1. orthorhombic ZnNi8Si2 in Immm: PET-OMAD-S (machine-learned potential) conventional cell volume 240.6 Å³, number of atoms in the cell 22, volume per atom 10.94 Å³
2. Pb6S5Se in P2/m: PBE conventional cell volume 330.9 Å³, number of formula units Z 1
3. trigonal Sn3Zr2S4Se6 in P3m1: HSE06+D3(BJ) conventional cell volume (15 atoms) 348.3 Å³, volume per atom 23.22 Å³
4. rhombohedral OsCaF6 in R-3m: r²SCAN conventional cell volume (hexagonal axes) 300.5 Å³, number of atoms in the cell 24
5. orthorhombic strontium peroxide in Pna2_1: CAM-B3LYP conventional cell volume (Z = 4) 179.2 Å³, volume per atom 14.94 Å³
6. trigonal TlSb2O6 in P-31m: r²SCAN+rVV10 conventional cell volume 125.3 Å³, number of atoms in the cell 9
7. tetragonal ZnIrMo in P4mm: HISS+SOC conventional cell volume (Z = 2) 85.40 Å³
8. hexagonal Mo2TaN3 in P-6m2: PET-MAD-S 1.6 (machine-learned potential) conventional cell volume 123.2 Å³, number of atoms in the cell 12, volume per atom 10.27 Å³
9. Zr4InN2S in P-6m2: LDA conventional cell volume (8 atoms) 124.3 Å³
10. 1T-zirconium diselenide in P-3m1: r²SCAN+D4 conventional cell volume (Z = 1) 78.18 Å³
11. monoclinic Zn3Ag7 in C2/m: PET-OMAD-S (machine-learned potential) conventional cell volume (20 atoms) 316.0 Å³, volume per atom 15.80 Å³
12. tetragonal CoLaGe3 in I4mm: r²SCAN conventional cell volume 185.3 Å³, number of formula units Z 2, volume per atom 18.53 Å³
13. monoclinic TiCu2Te3 in C2/m: r²SCAN conventional cell volume 569.3 Å³, number of atoms in the cell 24
14. orthorhombic NiSiS in Pca2_1: r²SCAN conventional cell volume 167.4 Å³, number of atoms in the cell 12
15. hexagonal AgPt in P6_3/mmc: HISS conventional cell volume (4 atoms) 64.03 Å³
16. rhombohedral ordered Na0.5Li0.5LuTe2 in R-3m: r²SCAN+rVV10 conventional cell volume (hexagonal axes) 688.6 Å³, number of atoms in the cell 24